Calculated properties

crystal	symmetry	case	functional	remark	result
alpha-TeO$_2$	-	O vacancy	DFT-HSE06	further charges may be stable	(+2/0) transition level above the valence band 1.92 eV; (+2/0) transition level below the conduction band 2.24 eV
a-O$_{60}$Y$_{40}$	-	Yb on the Y site, mean over sites	DFT-r2SCAN	the same calculation in HSE06 failed its lab check; a learned potential made the glass	(+1/0) donor level above the valence band 0.12 eV; (0/−1) acceptor level above the valence band 3.13 eV
Pd$_3$Ni$_3$Ge$_2$Si	P$\bar{6}$2m	-	DFT-r2SCAN	-	ΔH$_f$ -0.5 eV atom⁻¹
Pd$_2$Y$_3$La$_2$	C2/m	-	DFT-r2SCAN	-	Pd NQCC (absolute value) 113 MHz; Pd NQR frequency ν$_{NQR}$ (highest line) 30.7 MHz
GaRhSc	P$\bar{6}$2m	-	DFT-r2SCAN	-	ΔH$_f$ -0.9 eV atom⁻¹
D022 Ga$_3$Hf	-	-	DFT-r2SCAN	-	imaginary dielectric function ε$_2$ (interband only) at 0.5 eV 20; imaginary dielectric function ε$_2$ (interband only) at 0.75 eV 13; imaginary dielectric function ε$_2$ (interband only) at 1 eV 14; imaginary dielectric function ε$_2$ (interband only) at 1.25 eV 13; imaginary dielectric function ε$_2$ (interband only) at 1.5 eV 18; imaginary dielectric function ε$_2$ (interband only) at 2 eV 24
Zn$_2$PdLaSi	I4mm	-	DFT-PBEsol	-	resistivity ρ at 300 K 18 μΩ-cm
Tl$_2$O	R$\bar{3}$m	-	r2SCAN+rVV10 shifted to the HSE06 gap	-	n(E ⊥ c) at 589 nm 2.89; refractive index at 589 nm for light polarized along c 2.95
BiSiTe$_3$	R$\bar{3}$	temperature: 900, bands: hse06, carriers: holes, doping: 19	perturbation theory (r2SCAN)	-	electronic dielectric constant supplied to AMSET 13.1
V$_2$SiGe	Pmc2$_1$	-	PET-OMat-S (machine-learned potential)	-	polycrystalline shear modulus in the Voigt-Reuss-Hill approximation 78.44 GPa; Hill-averaged Young's modulus 202.0 GPa; VRH Poisson's ratio 0.287; aggregate compressional wave velocity V$_P$ 6.598 km s⁻¹; shear sound speed (polycrystalline) 3.604 km s⁻¹; elastic Debye temperature θ$_D$ 497.3 K
Ga$_6$AuAg$_2$Ni$_3$Pd$_3$	R3	-	vdW-DF2	doubtful: it includes the strain energy of another functional's geometry	ΔH$_f$ 0.0 eV atom⁻¹
GaHg$_2$CuS$_4$(110) slab	I$\bar{4}$	outermost layer half a plane of CuHg, subsurface S, from the bulk band edges	DFT-r2SCAN	-	E$_{vac}$ − E$_{CBM}$ 5.8 eV
Na3Ba3GaAs4	P63mc	-	DFT-r2SCAN	-	K$_0$ 31 GPa
chalcopyrite CuBS$_2$	-	-	an optimally tuned hybrid (PBE-based)	-	tuned short-range exact-exchange mixing parameter 24.3 %; quadratic spread of the Wannier function used to tune the functional 3.99 Å²
Tl$_2$B$_{12}$H$_{12}$	Fm$\bar{3}$	at 300 K	DFT-r2SCAN	-	cubic force at classical thermal amplitudes (% of harmonic) 16
CuPtTa	Imm2	-	DFT-r2SCAN	-	color coordinate L* 75; redness (a*) 3; b* value 0.00; C* 3
Ir$_3$NiCo$_2$	Cmmm	-	DFT-r2SCAN	-	magnitude of the Ni spin magnetic moment with spin-orbit coupling 0.64 Bohr magnetons; net μ$_{spin}$ (SOC) 0.94 μB per formula unit
AgRh$_4$Hf$_3$	R$\bar{3}$m	-	DFT-r2SCAN	-	calculated band gap with SOC 0.00 eV
WTaS$_3$Se	P3m1	-	v2-sregTM	-	mean density of states in a window of roughly ±0.2 eV centred on E$_F$ 0.422 states/eV per atom
TiRb$_3$Cl$_6$	C2/c	-	r2SCAN+U+rVV10	-	cell volume per atom 29 Å³ per atom
bonattite (CuSO$_4$·3H$_2$O)	-	-	DFT-HSE06	-	calculated VBM–CBM gap 4.3 eV
CrC$_3$O$_6$	Pnnn	-	r2SCAN+U+rVV10	-	cell volume per atom 16 Å³ per atom
BiTl$_3$Cl$_6$(110) slab	P4$_2$/m	outermost layer half a plane of Tl, subsurface Cl, from the bulk band edges	DFT-HSE06	-	E$_{vac}$ − E$_{CBM}$ 2.9 eV
Sr2PdZn6	P-3m1	-	DFT-r2SCAN	-	Zn NQCC (absolute value) 8.05 MHz; Zn NQR frequency ν$_{NQR}$ (highest line) 2.24 MHz
CdCuNaS$_2$	P3m1	at 1.5 GPa	DFT-PBEsol	-	cell volume per atom 19 Å³ per atom
SnZnAsP	I2$_1$2$_1$2$_1$	n-type carriers	HSE06 + SOC	-	peak relaxation-time-normalized power factor at room temperature 11 ×10¹⁰ W/(m K² s); peak relaxation-time-normalized power factor at 600 K 39 ×10¹⁰ W/(m K² s); peak relaxation-time-normalized power factor at 900 K 76 ×10¹⁰ W/(m K² s)
In$_3$Cu$_2$Y$_3$(10$\bar{1}$0) slab	P$\bar{6}$2m	6.5 Å film	DFT-r2SCAN	doubtful	mean density of states in a window of roughly ±0.2 eV centred on E$_F$ 1.008 states/eV per atom
KMo3Se3	P63/m	holes	r2SCAN + SOC	The undoped crystal's own electrons and holes change the coefficient by 10 μV/K or more up to 10²⁰ per cm³ at 300 K, up to 10²⁰ at 600 K and up to 10²⁰ at 900 K, and the second set's often at heavier doping and lower temperature too. Those values, of which some even have their sign reversed, hang on the overlap, and on giving electrons and holes the same relaxation time. r2SCAN can close a real gap. HSE06 gives these bands no gap	thermoelectric power (TEP) at room temperature with doping of 1e+18 per cubic centimetre -1 μV K⁻¹; thermoelectric power (TEP) at room temperature with doping of 1e+19 per cubic centimetre 4 μV K⁻¹
PtHf$_6$Sb$_2$	P$\bar{6}$2m	-	DFT-r2SCAN	-	cell volume per atom 21 Å³ per atom
monolayer WS2 on CoSi2(110)	-	-	r2SCAN+rVV10	-	work per unit area to rigidly separate the interface 0.398 J m⁻²; interfacial spacing 3.00 angstrom; contact work function 5.01 eV; shift of the vacuum level caused by the 2D overlayer -0.315 eV
BiAcRb$_2$Se$_4$	P2/m	-	r2SCAN+rVV10	-	average Bader charge of Rb 0.79 e; average Bader charge of Bi 1.19 e; average Bader charge of Ac 1.99 e; average Bader charge of Se -1.19 e
KPbCoH6	Cm	-	DFT-HSE06	-	calculated minimum direct band gap 3.139 eV